First-principles data

With LDA, we obtain for Li3ClIBr (Cc) an alloy formation enthalpy from the Imm2 parent compounds Li3ClI2 and Li3ClBr2 of 2.308 meV/atom.